First-principles data

Task: estimate the r2SCAN+rVV10 result for PuCl2F in R3m.
Answer: unit cell volume (hexagonal axes, Z = 3) 272.9 Å³

Q: What does PBE give for CuNiCo3 in Imm2?
A: The unit cell volume is 110.8 Å³, the number of atoms in the cell is 10 and the volume per atom is 11.08 Å³.

Q: What does PET-OMAD-S+D3(BJ) (machine-learned potential) give for GeTi3O8 in Immm?
A: The unit cell volume is 238.9 Å³ and the number of formula units Z is 2.

Task: estimate the r²SCAN result for Ni4LaB in P6/mmm.
Answer: unit cell volume (12 atoms) 154.6 Å³

Q: What does rVV10 give for CdGeSe2 in P-6m2?
A: The unit cell volume is 252.3 Å³, the number of formula units Z is 2 and the volume per atom is 31.54 Å³.

Task: estimate the PBEsol result for CuCo4Ti3 in R-3m.
Answer: unit cell volume (hexagonal axes) 287.3 Å³ and number of formula units Z 3

Q: What does MACE-MPA-0 (machine-learned potential) give for TiCo2P2 in I4/mmm?
A: The unit cell volume (10 atoms) is 119.4 Å³.

Task: estimate the PBEsol result for Al3InP3Sb in R3m.
Answer: unit cell volume (hexagonal axes) 567.7 Å³ and number of formula units Z 3